Hf10CrSb5 [I422] by DFT-r2SCAN → volume 21.1 Å³/atom
SnGeC [C2/m] by DFT-r2SCAN → volume 22.5 Å³/atom
LiAgInF6 [P42nm] by DFT-r2SCAN → volume 13.0 Å³/atom
Rb2CuAuS2 [C2/m] by r2SCAN+rVV10 → volume 30.6 Å³/atom